DFT results

PdNiGe2 (P21/m, No. 11) | PBEsol+DMFT | electronic heat capacity coefficient γ: 3.728 mJ/(mol K²)
V4N3, slab model of the (100) surface, ca. 8 Å thick, outermost vanadium exchanged for niobium | PBEsol+DMFT | electronic heat capacity coefficient γ: 14.077 mJ/(mol K²)
Ru2NiAl3 (Cmmm, No. 65) | PBEsol+DMFT | electronic heat capacity coefficient γ: 3.648 mJ/(mol K²)
Nb4Pd (Fmmm, No. 69) | PBEsol+DMFT | electronic heat capacity coefficient γ: 12.155 mJ/(mol K²)
Ni4Cu5Al3 (P3m1, No. 156) | PBEsol+DMFT | electronic heat capacity coefficient γ: 14.51 mJ/(mol K²)
VMnFeGa (F-43m, No. 216), +3.6% [111] uniaxial strain | PBEsol+DMFT | electronic heat capacity coefficient γ: 18.932 mJ/(mol K²)
CuAl2-type diiron boride (Fe2B) | PBEsol+DMFT | electronic heat capacity coefficient γ: 44.52 mJ/(mol K²); vs experiment: Sommerfeld coefficient 10.641 mJ/(mol K²)
IrNi (I41/amd, No. 141) | PBEsol+DMFT | electronic heat capacity coefficient γ: 5.964 mJ/(mol K²)
Nb2B (R-3m), on the lattice of Zr2B | PBEsol+DMFT | electronic heat capacity coefficient γ: 10.692 mJ/(mol K²)
Pd2B (C2/m, No. 12) | PBEsol+DMFT | electronic heat capacity coefficient γ: 2.487 mJ/(mol K²)
Ni8Al3C (P422, No. 89) | PBEsol+DMFT | electronic heat capacity coefficient γ: 24.67 mJ/(mol K²)
BaSrRhO3 (C2/m) | PBEsol+DMFT | electronic heat capacity coefficient γ: 8.238 mJ/(mol K²)
Ti6Sn2O (P-3m1, No. 164) | PBEsol+DMFT | electronic heat capacity coefficient γ: 29.052 mJ/(mol K²)
ScZrRu2 (Fm-3m) | PBEsol+DMFT | electronic heat capacity coefficient γ: 4.016 mJ/(mol K²)
Mg2LaNi (Cmcm, No. 63) | PBEsol+DMFT | electronic heat capacity coefficient γ: 6.628 mJ/(mol K²)
TaCo2As2 (P-3m1, No. 164), lattice parameters set to TaCo2P2 values | PBEsol+DMFT | electronic heat capacity coefficient γ: 7.135 mJ/(mol K²)
NbRh (P4/mmm, No. 123) | PBEsol+DMFT | electronic heat capacity coefficient γ: 4.272 mJ/(mol K²)
MnP-type molybdenum monoarsenide (MoAs), sheared by +6.75% between the [001] and [010] axes | PBEsol+DMFT | electronic heat capacity coefficient γ: 3.248 mJ/(mol K²)
Cu2NiSn (P4/mmm, No. 123) | PBEsol+DMFT | electronic heat capacity coefficient γ: 4.488 mJ/(mol K²)
W2MoSi (Ama2) | PBEsol+DMFT | electronic heat capacity coefficient γ: 4.360 mJ/(mol K²)
Nb9Ir (C2/m) | PBEsol+DMFT | electronic heat capacity coefficient γ: 21.99 mJ/(mol K²)
1T-TiTe2 (P-3m1), +0.5% uniaxial strain along [11-20] | PBEsol+DMFT | electronic heat capacity coefficient γ: 3.777 mJ/(mol K²)
VGe2 (P6222), +3.6% biaxial strain in the (11-20) plane, other dimensions held | PBEsol+DMFT | electronic heat capacity coefficient γ: 9.396 mJ/(mol K²)
TiIrCoCu (F-43m) | PBEsol+DMFT | electronic heat capacity coefficient γ: 13.780 mJ/(mol K²)
Co4Ni (I4/m, No. 87) | PBEsol+DMFT | electronic heat capacity coefficient γ: 65.65 mJ/(mol K²)
Nb6WSi (Pm-3, No. 200) | PBEsol+DMFT | electronic heat capacity coefficient γ: 11.040 mJ/(mol K²)
(100)-oriented Ti2NiZn5 surface (I4/mmm, No. 139), 3.8 Å slab | PBEsol+DMFT | electronic heat capacity coefficient γ: 56.840 mJ/(mol K²)
PtPd2Se6 (C2/m, No. 12) | PBEsol+DMFT | electronic heat capacity coefficient γ: 7.362 mJ/(mol K²)
PtNi6Au (P4/mmm) | PBEsol+DMFT | electronic heat capacity coefficient γ: 101.12 mJ/(mol K²)
Pt5Pd (P4/mmm) | PBEsol+DMFT | electronic heat capacity coefficient γ: 25.854 mJ/(mol K²)
TiW3C2N2 (P3m1, No. 156), lattice parameters set to CrW3C2N2 values | PBEsol+DMFT | electronic heat capacity coefficient γ: 9.344 mJ/(mol K²)
VNbFe4 (F-43m) | PBEsol+DMFT | electronic heat capacity coefficient γ: 56.712 mJ/(mol K²)